intermetallic CeNi3In6 in Pmmn was studied in r2SCAN, where its energy above the convex hull equals 13 meV/atom, its cohesive energy equals 3.58 eV atom⁻¹, its density of states at the Fermi level equals 0.45 per eV per atom, its γ_bare equals 10.5 mJ/(mol K²) and its volumetric mass density equals 8.38 g/cm³.
Within r2SCAN, intermetallic CaPd2Bi2 in P21/m is found to have an energy above the convex hull of 60 meV/atom, a cohesive energy of 3.52 eV atom⁻¹, a density of states at the Fermi level of 0.47 per eV per atom, a γ_bare of 5.50 mJ/(mol K²), a volumetric mass density of 8.98 g/cm³ and a formation energy with SOC of -0.510 eV atom⁻¹.
Within r2SCAN, the manganese rhodium gallium germanide Mn4Rh8Ga3Ge in R-3m is found to have an energy above the convex hull of 0.0 meV/atom, a cohesive energy of 4.98 eV atom⁻¹, a density of states at the Fermi level of 0.24 per eV per atom, a γ_bare of 9.1 mJ/(mol K²) and a volumetric mass density of 10.07 g/cm³.
Within r²SCAN+rVV10, the potassium silver copper chloride K2AgCuCl6 in C2/m is found to have an energy above the convex hull of 4 meV/atom, a cohesive energy of 3.07 eV atom⁻¹, a density of states at the Fermi level of 0.21 per eV per atom, a γ_bare of 4.9 mJ/(mol K²) and a volumetric mass density of 3.27 g/cm³.
intermetallic Y2Zn17 in R-3m was studied in r2SCAN, where its energy above the convex hull equals 0.0 meV/atom, its cohesive energy equals 2.03 eV atom⁻¹, its density of states at the Fermi level equals 0.21 per eV per atom, its γ_bare equals 9.3 mJ/(mol K²) and its volumetric mass density equals 7.30 g/cm³.
Within r2SCAN, the calcium indium silicide Ca2InSi in Amm2 is found to have an energy above the convex hull of 43 meV/atom, a cohesive energy of 3.36 eV atom⁻¹, a density of states at the Fermi level of 0.24 per eV per atom, a γ_bare of 2.24 mJ/(mol K²) and a volumetric mass density of 3.37 g/cm³.
the silver tin fluoride Ag3SnF8 in C222 was studied in r2SCAN, where its energy above the convex hull equals 69 meV/atom, its cohesive energy equals 3.39 eV atom⁻¹, its density of states at the Fermi level equals 0.44 per eV per atom, its γ_bare equals 12.5 mJ/(mol K²), its volumetric mass density equals 4.61 g/cm³ and its formation energy with SOC equals -1.811 eV atom⁻¹.
Pt2La2SbP in P3m1 was studied in r2SCAN, where its energy above the convex hull equals 57 meV/atom, its cohesive energy equals 5.58 eV atom⁻¹, its density of states at the Fermi level equals 0.34 per eV per atom, its γ_bare equals 4.86 mJ/(mol K²), its volumetric mass density equals 9.65 g/cm³ and its formation energy with SOC equals -1.369 eV atom⁻¹.
Ca2Rh2Zn3Ga in Cm was studied in r2SCAN, where its energy above the convex hull equals 47 meV/atom, its cohesive energy equals 3.30 eV atom⁻¹, its density of states at the Fermi level equals 0.34 per eV per atom, its γ_bare equals 6.40 mJ/(mol K²) and its volumetric mass density equals 6.13 g/cm³.
Within r2SCAN, Zr2Rh2Au in P4/mbm is found to have an energy above the convex hull of 40 meV/atom, a cohesive energy of 5.91 eV atom⁻¹, a density of states at the Fermi level of 0.66 per eV per atom, a γ_bare of 7.80 mJ/(mol K²), a volumetric mass density of 10.84 g/cm³ and a formation energy with SOC of -0.775 eV atom⁻¹.
Within r2SCAN, Y2RhZn in Amm2 is found to have an energy above the convex hull of 26 meV/atom, a cohesive energy of 4.41 eV atom⁻¹, a density of states at the Fermi level of 0.71 per eV per atom, a γ_bare of 6.68 mJ/(mol K²) and a volumetric mass density of 6.45 g/cm³.
Within r2SCAN, the tungsten iron aluminum boride W2Fe5AlB2 in P4/mbm is found to have an energy above the convex hull of 136 meV/atom, a cohesive energy of 5.66 eV atom⁻¹, a density of states at the Fermi level of 0.34 per eV per atom, a γ_bare of 8.1 mJ/(mol K²), a volumetric mass density of 11.07 g/cm³ and a formation energy with SOC of -0.126 eV atom⁻¹.